Simulation summary

r²SCAN run on PdAu14In (space group Amm2) finished: V/N = 17.6 Å³ per atom
r²SCAN run on hexagonal PtYP (space group P63/mmc) finished: V/N = 19.0 Å³ per atom
r2SCAN+rVV10 run on monoclinic Ca5SrP4 (space group C2/m) finished: V/N = 27.2 Å³ per atom
r2SCAN+U run on trigonal TiAlGaSc15Fe3Cu15O38N (space group P3) finished: V/N = 12.2 Å³ per atom